| Compound | Space group | System | Theory | Remark | Result | expt. |
|---|---|---|---|---|---|---|
| Pb4Br5Cl3 | Pm | - | r2SCAN+rVV10 | - | formation enthalpy -1.22 eV/atom | - |
| Al3PN2 | Cmc21 | - | PET-OMat-S (machine-learned potential) | - | isotropic shear modulus μ (Hill approximation) 92.58 GPa; E_VRH 228.1 GPa; max. Γ phonon freq. (computed cell) 658.5 1/cm; formation energy referenced to the P63mc phases of AlN and AlP 137.2 meV/atom; polycrystalline Poisson's ratio ν (Hill average) 0.232; estimated Vickers hardness (empirical correlation) 13.98 GPa | - |
| Na2HgO2 | I4/mmm | at 5 GPa | DFT (PBEsol) | - | volume strain ε_V -8.564 % | - |
| NaPb3S4 | Pm-3m | - | r2SCAN meta-GGA | - | net spin moment 0.00 μ_B/atom | - |
| CuZnAsSe4 | I-4 | - | r2SCAN meta-GGA | - | formation enthalpy -0.30 eV/atom | - |
| γ-TiAl | - | at p = 4 GPa | r2SCAN meta-GGA | - | density of states N(E) averaged over approximately E_F ± 0.2 eV 0.778 states/eV per atom; average v_F 4.192 10⁵ m/s | - |
| 3R-CuRhO2 | - | - | r2SCAN meta-GGA | - | electron effective mass m* 0.56 m0 | - |
| wurtzite GaN | P63mc | - | AM05 | - | theoretical band gap 2.01 eV | band gap = 3.4 eV (2H) |
| Li6CaPb2O6 | R-3 | - | r2SCAN meta-GGA | - | ρ 5.56 g/cm3; energy relative to the most stable decomposition products 116 meV/atom; cohesive energy E_c 4.12 eV/atom | - |
| Ba2PdTiO5 | P4/mmm | - | r2SCAN+rVV10 | - | theoretical band gap 1.06 eV | - |
| MnFeCo | P3m1 | (11-20) surface, 6.1 Å film | PET-OMat-S (machine-learned potential) | - | surface energy 2.62 J/m² | - |
| GaScIn2N4 | R-3m | - | r2SCAN meta-GGA | doubtful | electron effective mass m* 0.16 m0 | - |